Calculated properties

## BiNbO₆Pb₂ (#123)
PET-OMat-S (machine-learned potential) results
unit cell volume: 157.5 Å³
number of atoms in the cell: 10